Calculated properties

Au5Sn with 8/20 substitution of Au atoms by Pt and 1/4 substitution of Sn atoms by In | r²SCAN (remark: it fails the test of stability) | volume change on forming from the elements -5.33 % | heat of formation -0.1212 eV/atom | energy above competing phases 0.1334 eV/atom
HfMnFeP2 (hafnium manganese iron phosphide) (F222, orthorhombic) | PBEsol+DMFT | electronic heat capacity coefficient γ 7.805 mJ/(mol K²)
Ba3Nb2SnO9 (barium niobium tin oxide) (P-3m1, trigonal), +2% biaxial strain parallel to (10-10), zero out-of-plane strain | PBEsol+DMFT | electronic heat capacity coefficient γ 25.89 mJ/(mol K²)
Ba6IrPtAg2 (R3) | r²SCAN | energy above hull 80 meV/atom | cohesive energy 3.40 eV/atom | states at Fermi level 0.76 per eV per atom | unenhanced Sommerfeld coefficient 17.8 mJ/(mol K²) | density 5.66 g/cm³ | formation energy with spin-orbit coupling -0.293 eV/atom
La3CoAl3Si2 (lanthanum cobalt aluminum silicide) (P-62m, hexagonal), (10-10)-oriented surface, 6.1 Å thick | PBEsol+DMFT | electronic heat capacity coefficient γ 19.251 mJ/(mol K²)
Pa(SO4)3 (P6_3/m, hexagonal) | r²SCAN | energy above hull 0.0 meV/atom | cohesive energy 4.86 eV/atom | states at Fermi level 0.48 per eV per atom | unenhanced Sommerfeld coefficient 18.1 mJ/(mol K²) | density 4.02 g/cm³ | formation energy with spin-orbit coupling -1.780 eV/atom
Fe6SiGe (Pm-3, cubic), (1,1) superlattice | PBEsol+DMFT | electronic heat capacity coefficient γ 159.84 mJ/(mol K²)
BaBi2Ga2O7 (barium bismuth gallium oxide) (C2, monoclinic) | r²SCAN | isochoric heat capacity (50 K) 73 J/(mol K) | isochoric heat capacity (100 K) 133 J/(mol K) | isochoric heat capacity (200 K) 202 J/(mol K) | isochoric heat capacity (298 K) 240 J/(mol K) | isochoric heat capacity (600 K) 281 J/(mol K) | isochoric heat capacity (1000 K) 292 J/(mol K)